Calculated properties

| formula | symmetry | method | remark | result |
|---|---|---|---|---|
| PuNi3-type ThFe3 | - | r2SCAN | - | unit cell volume (hexagonal axes) 589.3 Å³; number of atoms in the cell 36 |
| Li3Al | I4/mmm, tetragonal | PET-MAD-S 1.6 (machine-learned potential) | - | unit cell volume 135.9 Å³; number of atoms in the cell 8; volume per atom 16.99 Å³ |
| TaRhPtMn | I-4m2, tetragonal | MACE-MPA-0 (machine-learned potential) | - | unit cell volume 122.0 Å³; number of formula units Z 2; volume per atom 15.25 Å³ |
| SnTiO3 | I4/m, tetragonal | PBEsol | - | unit cell volume (Z = 8) 563.2 Å³; volume per atom 14.08 Å³ |
| CoNi3Cu4 | Cmm2 | HISS | doubtful | unit cell volume 194.9 Å³; number of atoms in the cell 16 |
| lutetium pyrosilicate (Lu2Si2O7) | P21/c, monoclinic | r2SCAN | - | unit cell volume 273.0 Å³; number of formula units Z 2 |
| NdCoSi2 | Cmcm, orthorhombic | r2SCAN | - | unit cell volume (Z = 4) 274.1 Å³; volume per atom 17.13 Å³ |
| zinc-blende aluminum arsenide | F-43m, cubic | LAK | - | unit cell volume (Z = 4) 188.3 Å³ |
| TiNbGe2 | Cmmm, orthorhombic | PBEsol | - | unit cell volume 128.3 Å³; number of atoms in the cell 8 |
| RuSeTe | Pmn21, orthorhombic | PBE | - | unit cell volume 126.2 Å³; number of formula units Z 2 |
| CsCaBi | P4/nmm | r2SCAN+rVV10 | - | unit cell volume (Z = 2) 266.5 Å³; volume per atom 44.42 Å³ |
| marcasite iron ditelluride | - | r2SCAN | - | unit cell volume (6 atoms) 151.4 Å³; volume per atom 25.24 Å³ |
| Rb2PtAuO4 | Amm2, orthorhombic | r2SCAN | - | unit cell volume (16 atoms) 348.5 Å³ |
| HfTaTi6Si8 | Pmm2, orthorhombic | PBE | - | unit cell volume (Z = 1) 243.9 Å³ |
| ThZr2F12 | C2/m, monoclinic | PBE0 | - | unit cell volume (Z = 4) 824.4 Å³ |
| Cu3Co9O16 | C222 | r2SCAN+U | - | unit cell volume (Z = 2) 520.8 Å³ |
| LuSc3S4F4 | I4mm, tetragonal | HSE06 | - | unit cell volume (24 atoms) 339.5 Å³; volume per atom 14.15 Å³ |
| LaSc2ZnN | P4/mmm | HSE06 | - | unit cell volume (5 atoms) 101.1 Å³ |
| TlTiTe2 | P-3m1, trigonal | r2SCAN | - | unit cell volume (4 atoms) 117.3 Å³ |
| W2ZrTiN4 | P3m1, trigonal | vdW-DF3-opt2 | - | unit cell volume 83.24 Å³; number of atoms in the cell 8; volume per atom 10.41 Å³ |
| Fe2Co5Pt5 | C2/m, monoclinic | r2SCAN | - | unit cell volume (24 atoms) 316.1 Å³ |
| SrCaSc4O8 | F-43m, cubic | r2SCAN | - | unit cell volume 769.6 Å³; number of formula units Z 4 |
| wurtzite aluminum phosphide | P63mc, hexagonal | PBEsol | - | unit cell volume 82.11 Å³; number of atoms in the cell 4 |
| LaIn2 | P6/mmm, hexagonal | r2SCAN | - | unit cell volume 84.90 Å³; number of atoms in the cell 3 |